Calculated properties

cubic Ba₂NiPtO₆ (Fm-3m)
functional: r²SCAN+U
5d-projected local density of states at the Fermi level per eV per barium atom: 0.090
3d-projected local density of states at the Fermi level per eV per nickel atom: 0.093
5d-projected local density of states at the Fermi level per eV per platinum atom: 1.12
2p-projected local density of states at the Fermi level per eV per oxygen atom: 0.36

tetragonal In₂PuO₆ (P4₂/mnm)
functional: r²SCAN
Pu-projected spin moment magnitude from a calculation with spin-orbit coupling: 1.96 μ_B
net spin magnetisation including spin-orbit coupling: 1.89 μB per formula unit